HgCu2Rb3F9 (C2, #5) by r2SCAN+U -> distance to the convex hull 10 meV atom⁻¹, ρ_calc 5.45 g/cc, spin-orbit-corrected formation energy per atom -2.319 eV/atom
Bi2PbAg2Sr2Ba2Te6 (R-3m, #166) by r2SCAN+rVV10 -> net spin moment 0.00 Bohr magnetons per atom